{"formula": "monoclinic Ca2Pd2Sr", "sg": "C2/c, #15", "xc": "DFT (r2SCAN)", "convex hull distance ΔE_hull [meV/atom]": 77, "E_coh [eV per atom]": 3.35, "density of states at the Fermi level [per eV per atom]": 0.50, "unrenormalised electronic heat capacity coefficient [mJ/(mol K²)]": 5.85, "crystal density [g/cm^3]": 4.35}
{"formula": "GaCr2Ti2S8", "sg": "Imm2", "xc": "DFT (r2SCAN)", "convex hull distance ΔE_hull [meV/atom]": 0.0, "E_coh [eV per atom]": 4.53, "density of states at the Fermi level [per eV per atom]": 0.06, "unrenormalised electronic heat capacity coefficient [mJ/(mol K²)]": 1.8, "crystal density [g/cm^3]": 3.56}
{"formula": "trigonal CaCu2Ge2Mg", "sg": "P-3m1, #164", "xc": "DFT (r2SCAN)", "convex hull distance ΔE_hull [meV/atom]": 37, "E_coh [eV per atom]": 3.59, "density of states at the Fermi level [per eV per atom]": 0.33, "unrenormalised electronic heat capacity coefficient [mJ/(mol K²)]": 4.68, "crystal density [g/cm^3]": 5.27}
{"formula": "monoclinic AuMgSr4", "sg": "P2_1/m, #11", "xc": "DFT (r2SCAN)", "convex hull distance ΔE_hull [meV/atom]": 67, "E_coh [eV per atom]": 2.31, "density of states at the Fermi level [per eV per atom]": 0.84, "unrenormalised electronic heat capacity coefficient [mJ/(mol K²)]": 11.82, "crystal density [g/cm^3]": 3.90, "ΔE_f with SOC [eV per atom]": -0.263}